Computed values

HSEsol predicts that CuHS [P212121] has a magnetic moment of 0.00 μB per formula unit.
r2SCAN gives Na$_{2}$SiO$_{2}$(OH)$_{2}$ [C2] a magnetic moment of 0.00 μB/formula unit.
r2SCAN gives Gd$_{3}$YTa$_{12}$O$_{36}$ [Cm] (remark: the magnetic order is undecided) a total spin moment of 7.00 μB per formula unit.
PBE+D3(BJ) gives HfVS$_{4}$ [P2/c] (remark: another spin order may be lower) a total spin moment per formula unit of 1.01 μB.
r2SCAN gives LiBaP7 [R3m] a net moment per formula unit of 0.00 μB.
r²SCAN+U gives iron vanadate-II a total magnetic moment per formula unit of 0.00 μB.
r2SCAN gives ZrTiSi$_{4}$ [Amm2] a magnetic moment of 0.00 μB per formula unit.
r²SCAN+rVV10 predicts that BiZn$_{2}$O$_{3}$(OH)$_{3}$ [P2$_{1}$/m] has a total spin moment of 0.00 μB/formula unit.
r2SCAN gives CsNi$_{2}$P$_{6}$O$_{18}$ [C2/m] (remark: another spin order may be lower) a net magnetic moment of 5.02 μB per formula unit.
r2SCAN predicts that FeInO3 [R32] has a total spin moment of 0.00 μB per formula unit.
r2SCAN predicts that VWB$_{4}$ [P6/mmm] has a net magnetic moment of 0.00 μB/formula unit.
r2SCAN predicts that Cr$_{3}$Mn$_{2}$Rh [P4/mmm] has a magnetic moment of 4.98 μB per formula unit.
r2SCAN gives Fe$_{2}$CrCSn [P4/mmm] (remark: another spin order may be lower) a magnetic moment per formula unit of 6.48 μB.
r2SCAN gives Co$_{5}$SbO$_{8}$ [R$\bar{3}$m] (remark: another spin order may be lower) a total magnetic moment per formula unit of 2.11 μB.
r²SCAN+rVV10 gives LuScSbAs [R3m] a magnetic moment per formula unit of 0.00 μB.
rev-vdW-DF2 gives 1H-CaAlSi a net magnetic moment of 0.00 μB/formula unit.